rhombohedral ScPd2Ga4 [R-3m]; GGA-PBEsol; unit-cell volume (hexagonal axes, 21 atoms): 344.0 Å³; volume per atom: 16.38 Å³
cubic HoRh2 [Fd-3m]; r²SCAN0; cell volume (24 atoms): 406.6 Å³
Mg13Cu15Be5 [P3m1]; GGA-PBEsol; conventional cell volume (Z = 1): 461.0 Å³
tetragonal Hf3Bi [I-4]; r²SCAN+rVV10; volume of the unit cell: 732.2 Å³; number of atoms in the cell: 32